compound & space group & theory & electron effective mass [m_e] \\
\hline
NaRhP2O7 & P21 & r2SCAN meta-GGA & 1.30 \\